Calculated properties

With r²SCAN+rVV10, we obtain for amorphous indium zinc tin oxide (Zn/(In+Zn+Sn) = 0.28, Sn/(In+Zn+Sn) = 0.11) (remark: a learned potential made the glass; this method failed its lab check; its conductivities tend to be low) an Allen-Feldman thermal conductivity at 600 K of 0.893 W m⁻¹ K⁻¹. With r²SCAN+rVV10, we obtain for a-Si0.76Al0.24Ox (remark: a learned potential made the glass; the cells have voids; this method failed its lab check; its conductivities tend to be low) an Allen-Feldman thermal conductivity at 100 K of 0.439 W m⁻¹ K⁻¹, an Allen-Feldman thermal conductivity at 150 K of 0.615 W m⁻¹ K⁻¹, an Allen-Feldman thermal conductivity at 200 K of 0.740 W m⁻¹ K⁻¹, an Allen-Feldman thermal conductivity at 250 K of 0.832 W m⁻¹ K⁻¹, an Allen-Feldman thermal conductivity at 400 K of 0.997 W m⁻¹ K⁻¹ and an Allen-Feldman thermal conductivity at 500 K of 1.06 W m⁻¹ K⁻¹. With r²SCAN+rVV10, we obtain for amorphous Zr53Hf40La7 oxynitride with 50% N (remark: a learned potential made the glass; this method failed its lab check; its conductivities tend to be low) an Allen-Feldman thermal conductivity at 600 K of 1.00 W m⁻¹ K⁻¹. With r²SCAN+rVV10, we obtain for amorphous Ta51Si26Ti23 oxide (remark: a learned potential made the glass; this method failed its lab check; its conductivities tend to be low) an Allen-Feldman thermal conductivity at 600 K of 0.850 W m⁻¹ K⁻¹.